DFT results

TaW2S4 [C2/m]; HSE06; Debye temperature ΘD from the average sound velocity: 403.4 K